First-principles data

Formula & Symmetry & System & Theory & V/N [Å3/atom] \\
\hline
Sn2Pt2Pa & P2_1/m & nonmagnetic calculation & DFT (r2SCAN) & 22 \\